DFT results

Crystal  Symmetry  Method  Remark  Result
monoclinic SiSn  Cm  PET-MAD-S 1.6 (machine-learned potential)  -  unit cell volume 322.7 Å³; number of atoms in the cell 12
cubic inverse perovskite Ca3GeO  -  HSE06  -  unit cell volume 105.4 Å³; number of atoms in the cell 5
cubic Au3Cd  Pm-3m  PBE  -  unit cell volume (4 atoms) 74.64 Å³
triclinic Be3SiO5  P-1  r2SCAN  -  unit cell volume 489.2 Å³; number of atoms in the cell 54
monoclinic Na3Ag2AuC6  C2/m  PBEsol  -  unit cell volume (Z = 2) 433.3 Å³
monoclinic Eu2HfZrP4  P2/m  r2SCAN  not the ground state  unit cell volume 172.2 Å³; number of formula units Z 1; volume per atom 21.53 Å³
tetragonal Fe3Ni4Al  I4/mmm  PBEsol  -  unit cell volume (16 atoms) 175.3 Å³
monoclinic CuInGa3  P21/m  PBEsol  -  unit cell volume (Z = 2) 175.7 Å³
rhombohedral ZrTe2  R-3m  HSE06+D3(BJ)  -  unit cell volume (hexagonal axes) 511.3 Å³; number of formula units Z 6
tetragonal In2AsP  P4/mmm  PET-OMAD-S (machine-learned potential)  -  unit cell volume 85.93 Å³; number of atoms in the cell 4
HfZnMn  I4mm  r2SCAN  doubtful: it relaxed to a cell whose proportions differ from the given one's by over 8%  unit cell volume 100.4 Å³; number of atoms in the cell 6; volume per atom 16.73 Å³
monoclinic Cd2ZnCl6  C2/m  optB88-vdW  -  unit cell volume 416.4 Å³; number of atoms in the cell 18
monoclinic Sr3CaSb8  Cm  PET-OMat-S (machine-learned potential)  -  unit cell volume (24 atoms) 762.4 Å³; volume per atom 31.76 Å³
cubic HfRuSn  F-43m  HSE06  -  unit cell volume (Z = 4) 250.5 Å³
rhombohedral LaCu2Al  R-3m  PBEsol  -  unit cell volume (hexagonal axes) 230.2 Å³; number of atoms in the cell 12; volume per atom 19.18 Å³
monoclinic K2NaSc3Se6  Cm  MACE-MPA-0+D3(BJ) (machine-learned potential)  -  unit cell volume (24 atoms) 594.5 Å³